Simulation summary

hexagonal La(0001)/tetragonal Ni<sub>3</sub>P(110) by r2SCAN+rVV10 -> work of separation 3.04 J m⁻², shortest interatomic distance across the interface 2.58 Å, Φ(La) − Φ(Ni<sub>3</sub>P) -1.47 eV
ZnP<sub>4</sub> in P4<sub>1</sub>2<sub>1</sub>2 by r2SCAN meta-GGA (remark: has imaginary modes) -> min. phonon freq. (imag. as negative) -26 cm^-1, ω<sub>max</sub> 480 cm^-1